DFT results

Compound  Symmetry  Case  Functional  Remark  Result
Ca2 Cr1 O6 Ti1  P2<sub>1</sub>/c  -  r²SCAN+U  -  magnetisation 0.22 T
Cl6 H2 V1  C2  -  r²SCAN+U+rVV10  -  hole mass (at 2° from c) 2.9 m_e; hole mass (at 2° from the normal to the bc plane) 23 m_e
Cr1 Rh1 V4  P-3m1  -  DFT (r2SCAN)  -  magnetic moment 0.01 μB/atom
TiSn4S7Se3  P3m1  -  MACE-MPA-0+D3(BJ) (machine-learned potential)  -  bulk modulus 38 GPa
Ba3 O6 Rb1 Sb1  R-3c  -  DFT (r2SCAN)  -  field gradient Vzz (Rb) -19.5 ×10²¹ V/m²; field gradient's asymmetry (Rb) 0.00; quadrupole coupling size (Rb) 62.8 MHz; highest NQR line (Rb) 31.4 MHz; field gradient Vzz (Ba) -19.8 ×10²¹ V/m²; field gradient's asymmetry (Ba) 0.01
Ba2 Na2 O2 S4 U1  P-1  V<sub>O</sub>  r²SCAN with HSE06 band edges  further charges may be stable  emission width at 300 K (hole capture at charge 0) 0.42 eV
Cu3 Ni1  C2/m  neutral V<sub>Cu</sub> (site 2 of 3), supercell size: 32 atoms, chemical potential limit: Ni-rich  hybrid DFT (HSE06)  doubtful: it includes the strain energy of another functional's geometry  formation energy 1.26 eV
C3 Mo2 Ta2  C2/m  dilute Cu impurity  DFT (r2SCAN)  -  heat of solution of Cu 1.96 eV; heat of solution of Cu at saturation 1.96 eV; change of volume by one atom of Cu -0.7 Å³; excess of the heat at saturation over that from the element 0.00 eV
Ni2 Pt1 Si4  R-3m  -  DFT (r2SCAN)  -  rms displacement at 298 K (Ni, c) 0.058 Å; rms displacement at 298 K (Ni, perpendicular to c) 0.074 Å; rms displacement at 298 K (Pt, c) 0.055 Å; rms displacement at 298 K (Pt, perpendicular to c) 0.093 Å; rms displacement at 298 K (Si, c) 0.086 Å; rms displacement at 298 K (Si, perpendicular to c) 0.073 Å
Mo6 Nb5 Ti1  Immm  -  DFT (r2SCAN)  -  interband ε2 (0.5 eV) 87; interband ε2 (0.75 eV) 43; interband ε2 (1 eV) 33; interband ε2 (1.25 eV) 29; interband ε2 (1.5 eV) 22; interband ε2 (2 eV) 20
Bi2 Mg1 O6 V1  P2<sub>1</sub>/c  -  r²SCAN+U  -  mean Bader charge (Bi) 1.96 e; mean Bader charge (Mg) 1.76 e; mean Bader charge (V) 2.19 e; mean Bader charge (O) -1.31 e
Cs2 Ge1 Pb1  I4<sub>1</sub>/a  -  DFT (r2SCAN)  -  bulk modulus 12 GPa
Ag3 Cl8 Mn1  C2/m  -  r²SCAN+U+rVV10  -  mean Bader basin volume (Ag) 16.9 Å³; mean Bader basin volume (Mn) 11.2 Å³; mean Bader basin volume (Cl) 27.5 Å³
Ca2 Cu5 Zn4  Fmmm  -  DFT (r2SCAN)  -  elastic constant (C11) 117 GPa; elastic constant (C12) 50.9 GPa; elastic constant (C13) 82.4 GPa; elastic constant (C22) 99.7 GPa; elastic constant (C23) 53.5 GPa; elastic constant (C33) 135 GPa
Co1 Cu1 Zr4  P4/mcc  -  DFT (r2SCAN)  metallic, and in good metals electrons carry most of the heat  bulk over shear modulus 6.67; longitudinal sound speed 4.34 km/s; transverse sound speed 1.53 km/s; mean sound speed 1.74 km/s; Debye temperature 195 K; minimum lattice thermal conductivity 0.58 W/(m K)
Bi1 La4 P1 S2  P2/m  -  r²SCAN+rVV10  -  states at Fermi level with spin-orbit coupling 0.42 per eV per atom